First-principles data

crystal	space group	method	result
K2Na2NbW3O12	Pmm2	r²SCAN+U	energy above hull 16 meV/atom; states at Fermi level 0.07 per eV per atom; unenhanced Sommerfeld coefficient 3.2 mJ/(mol K²); density 6.55 g/cm³; states at Fermi level with spin-orbit coupling 0.08 per eV per atom
W₂Fe₃P	#194	r2SCAN	energy above hull 71 meV/atom; cohesive energy 5.66 eV/atom; states at Fermi level 0.40 per eV per atom; unenhanced Sommerfeld coefficient 5.64 mJ/(mol K²); density 12.59 g/cm³; formation energy with spin-orbit coupling -0.095 eV/atom
CsV2S3	Cmcm	r²SCAN+rVV10	energy above hull 147 meV/atom; cohesive energy 4.55 eV/atom; states at Fermi level 0.18 per eV per atom; unenhanced Sommerfeld coefficient 2.64 mJ/(mol K²); density 3.55 g/cm³
TiCrGe	#139	r2SCAN	energy above hull 2 meV/atom; cohesive energy 4.46 eV/atom; states at Fermi level 0.51 per eV per atom; unenhanced Sommerfeld coefficient 3.63 mJ/(mol K²); density 6.27 g/cm³
Ca₂Ni₉Ga	#65	r2SCAN	energy above hull 7 meV/atom; cohesive energy 4.25 eV/atom; states at Fermi level 0.73 per eV per atom; unenhanced Sommerfeld coefficient 20.6 mJ/(mol K²); density 6.88 g/cm³
Bi4SbS7	Cm	r²SCAN+rVV10	energy above hull 87 meV/atom; cohesive energy 3.21 eV/atom; states at Fermi level 0.31 per eV per atom; unenhanced Sommerfeld coefficient 8.6 mJ/(mol K²); density 6.44 g/cm³; formation energy with spin-orbit coupling -0.263 eV/atom
TiIn	#123	r2SCAN	energy above hull 0.0 meV/atom; cohesive energy 3.80 eV/atom; states at Fermi level 0.38 per eV per atom; unenhanced Sommerfeld coefficient 1.78 mJ/(mol K²); density 6.98 g/cm³
Mo₂Mn₃Si	#166	r2SCAN	energy above hull 60 meV/atom; cohesive energy 4.42 eV/atom; states at Fermi level 0.58 per eV per atom; unenhanced Sommerfeld coefficient 8.22 mJ/(mol K²); density 8.09 g/cm³
Zr₂TaZn₆	#191	r2SCAN	energy above hull 86 meV/atom; cohesive energy 3.35 eV/atom; states at Fermi level 0.67 per eV per atom; unenhanced Sommerfeld coefficient 14.31 mJ/(mol K²); density 8.58 g/cm³; formation energy with spin-orbit coupling -0.217 eV/atom
Fe₅V₁₄O₃₂	#1	r²SCAN+U	energy above hull 48 meV/atom; states at Fermi level 0.13 per eV per atom; unenhanced Sommerfeld coefficient 15.3 mJ/(mol K²); density 4.54 g/cm³
Ca2Ru2Ga	Immm	r2SCAN	energy above hull 22 meV/atom; cohesive energy 4.15 eV/atom; states at Fermi level 0.39 per eV per atom; unenhanced Sommerfeld coefficient 4.60 mJ/(mol K²); density 5.64 g/cm³
Ba₃Fe₂RuO₉	#186	r²SCAN+U	energy above hull 0.0 meV/atom; states at Fermi level 0.38 per eV per atom; unenhanced Sommerfeld coefficient 13.5 mJ/(mol K²); density 6.34 g/cm³
Cr₃Ni₇	#12	r2SCAN	energy above hull 33 meV/atom; cohesive energy 4.27 eV/atom; states at Fermi level 1.13 per eV per atom; unenhanced Sommerfeld coefficient 26.7 mJ/(mol K²); density 8.47 g/cm³
Ru₃Al₂B₂	#65	r2SCAN	energy above hull 81 meV/atom; cohesive energy 6.01 eV/atom; states at Fermi level 0.35 per eV per atom; unenhanced Sommerfeld coefficient 5.81 mJ/(mol K²); density 8.08 g/cm³
SrLa2MgRu	P4/mmm	r2SCAN	energy above hull 78 meV/atom; cohesive energy 3.68 eV/atom; states at Fermi level 0.64 per eV per atom; unenhanced Sommerfeld coefficient 7.55 mJ/(mol K²); density 4.90 g/cm³
Cr₅SiB₂	#140	r2SCAN	energy above hull 27 meV/atom; cohesive energy 4.58 eV/atom; states at Fermi level 0.34 per eV per atom; unenhanced Sommerfeld coefficient 6.48 mJ/(mol K²); density 6.15 g/cm³